Crystal  Space group  Case  Method  Remark  Result
Cu$_{6}$La$_{2}$Sr$_{2}$Ba$_{2}$O$_{13}$  Fmm2  -  r²SCAN+U  -  electrons per atom (filled shells, Cu 3d) 9.2; band centre from the valence band top (filled shells, Cu 3d) -3.65 eV; electrons per atom (filled shells, O 2p) 5.1; band centre from the valence band top (filled shells, O 2p) -2.29 eV
Zr$_{3}$Er$_{4}$O$_{12}$  P$\bar{1}$  Zr-site Sb ($\mathrm{Sb_{Zr}}$)  the study of a defect in HSE06 (with r²SCAN's lattice and size correction)  4f levels left out  defect's donor level by HSE06, below the conduction-band bottom 2.33 eV; defect's acceptor level by HSE06, above the valence-band top 3.55 eV; defect's deepest level by HSE06, from the nearer band edge 2.33 eV